Calculated properties

Sr2BiSbO6 [R-3] was studied in MS2, where its theoretical E_g equals 2.41 eV.
Within HSE06, Ru2MoNiAl4 [P4mm, #99] is found to have a theoretical E_g of 0.00 eV.
SrPb2Te3 [P-3m1, #164] was studied in LDA, where its theoretical E_g equals 1.05 eV.
Within HSE06, chalcopyrite zinc silicon diarsenide is found to have a theoretical E_g of 1.77 eV. Experiment gives it a band gap of 1.7 eV (chalcopyrite, 300 K, direct).
Within r2SCAN, Co13Ir2 [P-1, #2] is found to have a theoretical E_g of 0.00 eV.
Ga4AlN5 [I-4] was studied in HISS, where its theoretical E_g equals 4.54 eV. Experiment gives Al0.2Ga0.8N (alloy, P63mc) an optical gap of 3.88 eV (film, n-type, on sapphire, from transmission cut-off near 320 nm, nominal composition, optical transmission).
Within r²SCAN+rVV10, 2H-barium cobaltate is found to have a theoretical E_g of 0.00 eV.
Within HSE06, ZnTe [P6422] is found to have a theoretical E_g of 1.44 eV. As measured, ZnTe (cubic, F-43m) has a band gap of 2.25 eV (300 K).
CN [Pnnm, #58] (at p = 8 GPa) was studied in HSE12s (remark: doubtful: the k-points may have missed a band edge, or a crossing of bands), where its theoretical E_g equals 5.77 eV.
C12H20N6O2 [P-1, #2] was studied in HSE06, where its theoretical E_g equals 5.59 eV.
SrLaMgTaO6 [Pc] was studied in HSE06, where its theoretical E_g equals 5.83 eV.
Mg2Sn2AsP3 [C2, #5] was studied in DD-r²SCANH with spin-orbit coupling, where its theoretical E_g equals 2.13 eV.